compound & symmetry & system & method & remark & result \\
\hline
monoclinic AgCuZnSnSe$_4$ & C2 & I-4 order & HSE & - & a-axis lattice constant 8.296 Å; unit-cell edge length b 11.63 Å; c 5.865 Å; calculated density 5.574 g/cc; mean NN distance 2.501 Å \\
Y2Au5F21 & P2/c & - & r²SCAN & has imaginary modes; without LO-TO splitting & ω$_{max}$(Γ) 661 1/cm \\
monoclinic BaAgAuGeSe$_4$ & C2 & at 300 K & r2SCAN+rVV10 & - & a-axis lattice thermal conductivity of a single 100 nm grain 0.59 W/m·K; lattice thermal conductivity along the b axis within a single 100 nm grain 0.49 W/m·K; grain-interior phonon thermal conductivity parallel to c at 100 nm grain size 0.79 W/m·K \\
LiNb6Ir & Pm-3 & (321) surface & r²SCAN & - & surface energy per unit area 2.46 J/m² \\
MgTiRh4Zn2 & P4/mmm & - & PET-OMAD-S (machine-learned potential) & - & Voigt–Reuss–Hill shear modulus 77.98 GPa; polycrystalline Young's modulus (Hill) 203.5 GPa; elastic stiffness constant C$_{11}$ 297.2 GPa; elastic stiffness constant C$_{12}$ 95.63 GPa; elastic stiffness constant C$_{13}$ 136.2 GPa; elastic stiffness constant C$_{33}$ 234.3 GPa \\
tetragonal Y$_5$Rh$_4$Ge$_{10}$ & P4/mbm & - & r²SCAN & - & D(E$_F$) 0.35 per eV per atom \\
monoclinic hafnium dioxide & - & substitutional calcium on the hafnium site next to substitutional lutetium on the hafnium site & HSE & the host may rearrange around Ca_Hf–Lu_Hf(0); the host may rearrange around Ca_Hf(0) & pairing energy (energy released on pairing) for (Ca$_{\mathrm{Hf}}$-Lu$_{\mathrm{Hf}}$)$^{0}$ formed from Ca$_{\mathrm{Hf}}^{0}$ + Lu$_{\mathrm{Hf}}^{0}$ 0.79 eV \\
defect stannite ZnIn2Se4 & I-42m & - & r2SCAN+rVV10 & - & electron effective mass in the ab plane 0.14 m₀; m$_e$* along c 0.19 m₀ \\
orthorhombic BeSiN$_2$ (100) deposited on monoclinic Ta$_2$O$_5$ (100) & - & - & r2SCAN+rVV10 & - & work of separation W$_{sep}$ 2.56 J/m²; shortest film–substrate distance 1.67 Å; potential step due to the interface dipole -0.09 eV \\
Ca2PtSnO6 & P21/c & Sn vacancy & r2SCAN with HSE06 band edges & - & number of unpaired electrons in the -3 charge state 1; number of unpaired electrons in the -4 charge state 0.00 \\
monoclinic Pt$_4$Si$_3$Ge & Pm & -3% uniaxial strain along [001] & PET-MAD-S 1.6 (machine-learned potential) & without LO-TO splitting & ω$_{max}$(Γ) 385 1/cm \\
wurtzite-stannite Ag$_2$HgSnSe$_4$ & - & - & r2SCAN+rVV10 & - & average phonon frequency of the Ag atoms 74 1/cm; average phonon frequency of the Hg atoms 55 1/cm; average phonon frequency of the Sn atoms 138 1/cm; average phonon frequency of the Se atoms 143 1/cm \\